[r²SCAN+rVV10] BaGaAlSe4 (space group #125): bulk-to-shear modulus ratio = 1.74, longitudinal speed of sound = 3.55 km s⁻¹, transverse sound velocity = 2.03 km s⁻¹, Debye sound velocity vD = 2.25 km s⁻¹, T_Debye = 219 K, minimum lattice thermal conductivity = 0.45 W/(m·K)
[HSE06+BSE] RbGaF4 (space group P4/mmm): binding energy E_bind of the lowest momentum-direct exciton = 1.742 eV, optical gap (lowest bright exciton) = 6.429 eV, real part of the complex refractive index at 589 nm with excitonic effects = 1.502
[HSE06+SOC] Cd2Zn2TeSe3 (space group #5), electron carriers: (PF/τ)_max (300 K) = 1.4 ×10¹⁰ W/(m K² s), (PF/τ)_max (600 K) = 3.8 ×10¹⁰ W/(m K² s), (PF/τ)_max (900 K) = 6.8 ×10¹⁰ W/(m K² s)
[DFT-r2SCAN] ScIn(AsO4)2 (space group #119): position of the strongest Raman peak = 900 cm^-1, area fraction of the most intense Raman line in per cent = 37, scattering efficiency of the most intense Raman band = 230 ×10⁻⁹ per cm per sr, total Raman scattering efficiency = 630 ×10⁻⁹ per cm per sr, mean optical dielectric constant = 3.75
[DFT-PBEsol] Rh12Ti3Al (space group Fmm2): average volume per atom = 13.9 Å³/atom
[r²SCAN+rVV10 with HSE06 band edges] film of orthorhombic CaZrO3(001) on tetragonal AlInP2(100) [zincblende (110)]: valence band lineup (CaZrO3 measured from AlInP2) = -3.01 eV, conduction band lineup (CaZrO3 measured from AlInP2) = 0.434 eV
[DFT-r2SCAN] BaPdIn2Si (space group #107): Ba 5d partial density of states at the Fermi level per eV per Ba atom = 0.41, Pd 4d partial density of states at the Fermi level per eV per Pd atom = 0.21, In 5s partial density of states at the Fermi level per eV per In atom = 0.11, In 5p partial density of states at the Fermi level per eV per In atom = 0.34, Si 3p partial density of states at the Fermi level per eV per Si atom = 0.44
[r²SCAN+rVV10] I41/amd Mo2N(001) on P-62m TaN(11-20): closest atomic contact across the interface = 2.03 Å
[r²SCAN+D3(BJ)] hexagonal Sb2Te (space group P-3m1), +3% biaxial strain in the (0001) plane, other dimensions held: lowest zone-center optical phonon frequency (negative if imaginary) = 18.46 cm^-1
[DFT-r2SCAN] YNbN2 (space group #194): bulk-to-shear modulus ratio = 1.48, longitudinal speed of sound = 8.10 km s⁻¹, transverse sound velocity = 4.83 km s⁻¹, Debye sound velocity vD = 5.35 km s⁻¹, T_Debye = 692 K, minimum lattice thermal conductivity = 1.9 W/(m·K)
[r²SCAN+rVV10] magnesium formate dihydrate (C2H6MgO6) (space group #61): bulk-to-shear modulus ratio = 2.02, longitudinal speed of sound = 6.13 km s⁻¹, transverse sound velocity = 3.35 km s⁻¹, Debye sound velocity vD = 3.74 km s⁻¹, T_Debye = 542 K, minimum lattice thermal conductivity = 1.7 W/(m·K)
[r²SCAN and r²SCAN+rVV10] Ba5Sb4 (space group #64): maximum polar-mode LO frequency ωLO = 134 cm^-1